Computed values

formula & space group & case & theory & remark & result \\
\hline
B1 lead monoselenide & - & H_i, in the growth limit that most favours this defect & r2SCAN+rVV10 with HSE06 band edges & further charges may be stable & formation energy with Fermi level at valence band top (charge +1) 1.35 eV; formation energy with Fermi level at valence band top (charge -1) 2.60 eV \\
cubic P6Si3Te2Zn5 & No. 217 & - & r2SCANh & - & calculated least direct gap 1.65 eV; calculated band gap with spin-orbit coupling 1.51 eV; density 4.25 g/cm³; energy above competing phases 75 meV/atom \\